DFT results

At the r²SCAN level, Cd6ZrO8 (Fm-3m) shows a conventional cell volume of 829.4 Å³ and a number of formula units Z of 4.
At the SevenNet-0 (machine-learned potential) level, tetragonal RhSrGe3 (I4mm) shows a volume of the unit cell of 207.9 Å³ and a number of atoms in the cell of 10.
At the r²SCAN level, orthorhombic InAuPt2Mg2La3 (Amm2) shows a cell volume of 434.9 Å³ and a number of formula units Z of 2.
According to r2SCAN+rVV10, tetragonal ZnLi2SiS4 (I-42m) has a unit cell volume (Z = 2) of 301.4 Å³.
According to LDA, rhombohedral ordered Hg0.5Zn0.5Se (R3m) has a cell volume V (hexagonal axes) of 297.7 Å³, a number of atoms in the cell of 12 and a volume per atom of 24.81 Å³.
At the LDA level, tetragonal CaZrO3 (calcium zirconate) (P4/mbm) shows a cell volume (10 atoms) of 125.6 Å³.
According to r2SCAN+D4, cubic Mg2C (dimagnesium carbide) (Fm-3m) has a unit cell volume of 158.3 Å³ and a number of atoms in the cell of 12.
At the r²SCAN level, Sr3Al2S6 (Pbam) shows a volume of the conventional unit cell (Z = 2) of 545.4 Å³ and a volume per atom of 24.79 Å³.
At the r2SCAN+U level, tetragonal Co2CsO4 (I-4) shows a unit-cell volume (14 atoms) of 269.8 Å³ and a volume per atom of 19.27 Å³.
According to r²SCAN, cubic ZrV2O7 (zirconium vanadate) (Pa-3) has a cell volume V (Z = 4) of 708.8 Å³.
At the rev-vdW-DF2 level, hexagonal ScB2N3 (P-6m2) shows a volume of the unit cell (Z = 2) of 127.3 Å³.
According to GGA-PBEsol, monoclinic BiLaRb2S4 (P2/m) has a cell volume V of 231.0 Å³ and a number of atoms in the cell of 8.
According to LDA, 1T-SnSe2 (P-3m1) has a unit-cell volume (Z = 1) of 74.01 Å³.
At the r²SCAN level, rhombohedral Al4CoRh2 (R-3m) shows a volume of the unit cell (hexagonal axes, 21 atoms) of 295.8 Å³.
At the r²SCAN level, BaSeCl (Immm) shows a unit cell volume (Z = 4) of 409.8 Å³.
According to HSEsol, cubic VMo (Pm-3m) has a volume of the conventional unit cell of 27.55 Å³ and a number of formula units Z of 1.
According to RPBE, MgCu2 (Fd-3m) has a unit cell volume (Z = 8) of 362.5 Å³ and a volume per atom of 15.10 Å³.
According to r2SCAN+U, rhombohedral AlNi3O6 (R3) has a unit cell volume (hexagonal axes) of 270.3 Å³ and a number of formula units Z of 3.
At the r²SCAN level, B2 ScMg (Pm-3m) shows a conventional cell volume of 46.57 Å³ and a number of formula units Z of 1.
According to r²SCAN, BaAuGaO4 (Pnna) has a volume of the unit cell of 417.2 Å³ and a number of atoms in the cell of 28.
At the HSE06+D3(BJ) level, In2Sb2SeSTe4 (Cm) shows a cell volume of 556.2 Å³, a number of atoms in the cell of 20 and a volume per atom of 27.81 Å³.
According to r²SCAN, hexagonal V3CrC2N2 (P-6m2) (remark: doubtful) has a cell volume V of 70.98 Å³, a number of atoms in the cell of 8 and a volume per atom of 8.872 Å³.
According to LDA, rhombohedral Au2Ti2C (R-3m) has a unit-cell volume (hexagonal axes) of 209.2 Å³ and a number of formula units Z of 3.
According to r2SCAN+rVV10, monoclinic AuRbCl2 (C2/m) has a cell volume (8 atoms) of 237.8 Å³ and a volume per atom of 29.73 Å³.